Calculated properties

At the DFT-r2SCAN level, NbMo8 [I4/mmm] (+0.5% biaxial strain in the (001) plane) shows a perpendicular strain ε$_{⊥}$ along the (001) normal of -0.325 %.